Computed values

r²SCAN run on Zr3IrZn2 (P-3m1, No. 164) finished: states at the Fermi level = 0.64 per eV per atom
r²SCAN run on Na2PtF6 (P321, No. 150) finished: hole mass (in the ab plane) = 40 m_e, hole mass (along c) = 8.9 m_e
r²SCAN + SOC run on Sr2Sb2O2Te3 (C2/m) (remark: The undoped crystal's own electrons and holes change the coefficient by 10 μV/K or more up to 10¹⁹ per cm³ at 600 K and up to 10¹⁹ at 900 K, and the second set's often at heavier doping and lower temperature too. Those values hang on the gap, and on giving electrons and holes the same relaxation time. r2SCAN usually makes a gap too narrow. HSE06 gives these bands a gap of 0.53 eV) finished: undoped conductivity over relaxation time (best conducting, 300 K) = 0.0083 ×10¹⁸ per Ω m s, undoped conductivity over relaxation time (best conducting, 600 K) = 0.54 ×10¹⁸ per Ω m s, undoped conductivity over relaxation time (best conducting, 900 K) = 2.9 ×10¹⁸ per Ω m s, undoped conductivity over relaxation time (second, 300 K) = 0.0047 ×10¹⁸ per Ω m s, undoped conductivity over relaxation time (second, 600 K) = 0.33 ×10¹⁸ per Ω m s, undoped conductivity over relaxation time (second, 900 K) = 1.9 ×10¹⁸ per Ω m s
HSE run on GaN, Ca(Ga)–Ca(Ga) pair finished: binding energy (positive if they attract) (Fermi level at mid-gap) = -0.57 eV, binding energy (positive if they attract) (Fermi level at the conduction band's bottom) = -0.57 eV, binding energy (positive if they attract) (between neutral defects) = 0.17 eV
r²SCAN run on HfMoN (P-62m, No. 189) finished: volume = 12.9 Å³ per atom
HSE run on (001) Mo2VO6 surface (P42/mnm, No. 136), 12.5 Å film (remark: doubtful) finished: calculated band gap = 0.00 eV
r²SCAN+rVV10 with HSE06 band edges run on CaF2(111)/BeO2H2(001) interface finished: valence offset (film less substrate) = -2.13 eV, conduction offset (film less substrate) = -0.245 eV
r²SCAN run on Ca10AlTi8TaSi10O50 (P-1) finished: electron mass (at 4° from b) = 0.77 m_e, electron mass (at 9° from the normal to the bc plane) = 9.7 m_e
r²SCAN run on NbV6Mo5 (Cmmm, No. 65) finished: interband ε2 (3 eV) = 23, interband ε2 (5 eV) = 15
HSEsol run on zinc-blende ZnS (F-43m, No. 216), -2% biaxial strain in the (111) plane finished: calculated smallest direct gap = 3.268 eV; vs experiment: unstrained ZnS (sphalerite, F-43m): band gap = 3.7 eV (0 K)
HSE run on AgZnScF6 (P-31c), (10-10) surface, ending in half a plane of Ag2F4 over ZnSc, from the bulk band edges finished: surface electron affinity = 3.04 eV
r²SCAN and r²SCAN+rVV10 run on C12H10Cl2HgN2O4 (P-1, No. 2) finished: electronic permittivity = 3.10, ionic permittivity = 1.80, refractive index = 1.76, birefringence = 0.314, reflectance below the gap = 0.076, electronic polarisability = 33.1 Å³ per formula unit
r²SCAN+rVV10 with HSE06 band edges run on AsS (Pbcn, No. 60), O(S), site 8d at 0.11 0.39 0.54, in the growth that favours it most finished: formation energy with Fermi level at valence band top (charge 0) = 0.34 eV, formation energy with Fermi level at valence band top (charge -2) = 3.12 eV
r²SCAN run on calcite-type AlBO3 finished: rms displacement along one axis at 0 K (Al) = 0.042 Å, rms displacement along one axis at 0 K (B) = 0.048 Å, rms displacement along one axis at 0 K (O) = 0.048 Å
r²SCAN+rVV10 run on CuAl5Te8 (C2, No. 5) (remark: without LO-TO splitting) finished: highest zone-center phonon = 349 cm⁻¹
r²SCAN run on Ca4Zn3Ga (R-3m) finished: bulk modulus = 38 GPa
r²SCAN run on Na3NpZr2S6 (C2/m) finished: plasma frequency = 2.03 eV, rms Fermi velocity = 3.06 ×10⁵ m/s, resistivity times mean free path = 38.8 ×10⁻¹⁶ Ω m², lowest plasma frequency = 0.94 eV, highest plasma frequency = 2.66 eV, resistivity times mean free path along best axis = 23.6 ×10⁻¹⁶ Ω m²
HSE06 + SOC run on Mg3Ta6O11 (P-3m1, No. 164), electron carriers finished: Seebeck coefficient at 900 K (doping 1e+18 per cm³) = -662 μV/K, Seebeck coefficient at 900 K (doping 1e+19 per cm³) = -538 μV/K, Seebeck coefficient at 900 K (doping 1e+20 per cm³) = -341 μV/K, Seebeck coefficient at 900 K (doping 1e+21 per cm³) = -142 μV/K
r²SCAN run on TaMnIrAl (F-43m, No. 216), +1.5% uniaxial strain along [111] finished: calculated band gap = 0.26 eV
r²SCAN with HSE06 band edges run on TiGe2/Cd2SeTe(110) contact (remark: this method failed a lab check: a barrier's change between two contacts on one III–V crystal; this method failed a lab check: a barrier's change between two nitrides or other such compounds on Si or Ge) finished: electron barrier = -0.143 eV, hole barrier = 1.24 eV
MACE-MPA-0 (machine-learned potential) run on MgCdZn2O4 (R3m, No. 160), +1% biaxial strain in the (11-20) plane finished: energy relative to the unstrained cell = 1.513 meV/atom, mean in-plane stress, positive in tension = 1.802 GPa
GGA-PBEsol run on BaGe2O3 (Imma, No. 74) finished: static dielectric constant = 13.6
PET-MAD-S 1.6+D3(BJ) (machine-learned potential) run on Sn3S5Se (Cm) finished: volume = 23.4 Å³ per atom
r²SCAN run on (100) BaCrS2 surface (P4/nmm, No. 129), terminated by BaCrS2 over BaCrS2 finished: outer atoms move out from slab middle (Ba) = -0.29 Å, outer atoms move out from slab middle (Cr) = -0.07 Å